Simulation summary

Compound, Space group, Theory, Unit-cell volume [Å³], Number of formula units Z
orthorhombic AuGdCsTe₃, Cmcm, r²SCAN+rVV10, 841.4, 4